Crystal, Space group, Theory, Heat capacity at constant pressure at 300 K by r2SCAN [J/(mol K)], expt.
Sc₂Cu₁₇, R3̄m, "r2SCAN, quasi-harmonic to first order, at constant pressure, with the electrons' part, if any", 466, -
LaC₂, Immm, "r2SCAN, quasi-harmonic to first order, at constant pressure, with the electrons' part, if any", 55.5, -
rock-salt YBi, -, "r2SCAN+rVV10, quasi-harmonic to first order, at constant pressure, with the electrons' part, if any", 49.6, -
Mn6Ga2C, Fm-3m, "r2SCAN, quasi-harmonic to first order, at constant pressure, with the electrons' part, if any", 206.1, -
Pt₂TiO₆, P3̄1m, "r2SCAN+rVV10, quasi-harmonic to first order, at constant pressure, with the electrons' part, if any", 163.8, -
HfZr₂N₄, Fd3̄m, "r2SCAN, quasi-harmonic to first order, at constant pressure, with the electrons' part, if any", 135.1, -
Sc₂CdN, Cmcm, "r2SCAN, quasi-harmonic to first order, at constant pressure, with the electrons' part, if any", 89.6, -
hexagonal WSi2, P6222, "r2SCAN, quasi-harmonic to first order, at constant pressure, with the electrons' part, if any", 64.8, WSi2 (I4/mmm): heat capacity 64.27 J/(mol K) (298.15 K)
benitoite (BaTiSi₃O₉), -, "r2SCAN, quasi-harmonic to first order, at constant pressure, with the electrons' part, if any", 231, -
InAl2As3, Cc, "r2SCAN+rVV10, quasi-harmonic to first order, at constant pressure, with the electrons' part, if any", 135.6, -
Ba4Si23, Pm-3n, "r2SCAN, quasi-harmonic to first order, at constant pressure, with the electrons' part, if any", 621, -
ZrOTe, P4/nmm, "r2SCAN+rVV10, quasi-harmonic to first order, at constant pressure, with the electrons' part, if any", 65.4, -
RuRh3Be16Al4, P3m1, "r2SCAN, quasi-harmonic to first order, at constant pressure, with the electrons' part, if any", 422, -
Th₂N₂Te, I4/mmm, "r2SCAN, quasi-harmonic to first order, at constant pressure, with the electrons' part, if any", 107.5, -
LiHf₂N₃, Immm, "r2SCAN, quasi-harmonic to first order, at constant pressure, with the electrons' part, if any", 117.0, -
TaNbNi₆, P4/mmm, "r2SCAN, quasi-harmonic to first order, at constant pressure, with the electrons' part, if any", 191.2, -
Ni₄AlSi₃, R3, "r2SCAN, quasi-harmonic to first order, at constant pressure, with the electrons' part, if any", 180.8, -
NiCuAl₂, P4/mmm, "r2SCAN, quasi-harmonic to first order, at constant pressure, with the electrons' part, if any", 92.4, -
Lu₂IBr₅, F222, "r2SCAN, quasi-harmonic to first order, at constant pressure, with the electrons' part, if any", 196.8, -
Sc₃Ni₄Ge₂Si₂, Immm, "r2SCAN, quasi-harmonic to first order, at constant pressure, with the electrons' part, if any", 255, -
TiNiIr2, P4/mmm, "r2SCAN, quasi-harmonic to first order, at constant pressure, with the electrons' part, if any", 96.0, -
Be₂GeO₄, R3̄, "r2SCAN, quasi-harmonic to first order, at constant pressure, with the electrons' part, if any", 104.3, -
antiperovskite Sc3InC, Pm-3m, "r2SCAN, quasi-harmonic to first order, at constant pressure, with the electrons' part, if any", 110.0, -
Ni3Sb, I4/mmm, "r2SCAN, quasi-harmonic to first order, at constant pressure, with the electrons' part, if any", 98.4, -
LiBiSe2, Fd-3m, "r2SCAN+rVV10, quasi-harmonic to first order, at constant pressure, with the electrons' part, if any", 101.6, -
Cs₂Ba₃Mo₃Re₂O₂₀, I4₁/a, "r2SCAN, quasi-harmonic to first order, at constant pressure, with the electrons' part, if any", 588, -
TaNiGe, Pnma, "r2SCAN, quasi-harmonic to first order, at constant pressure, with the electrons' part, if any", 71.7, -
ZnSc₂S₄, Fd3̄m, "r2SCAN, quasi-harmonic to first order, at constant pressure, with the electrons' part, if any", 158.9, -
YReCo, Imma, "r2SCAN, quasi-harmonic to first order, at constant pressure, with the electrons' part, if any", 73.8, -
zinc-blende BP, F4̄3m, "r2SCAN, quasi-harmonic to first order, at constant pressure, with the electrons' part, if any", 29.2, heat capacity 7.5 cal/(mol K) (zincblende)
Sr₂MgAg₂, C2/c, "r2SCAN, quasi-harmonic to first order, at constant pressure, with the electrons' part, if any", 127.0, -
Ba₄Zr₃O₁₀, I4/mmm, "r2SCAN, quasi-harmonic to first order, at constant pressure, with the electrons' part, if any", 364, -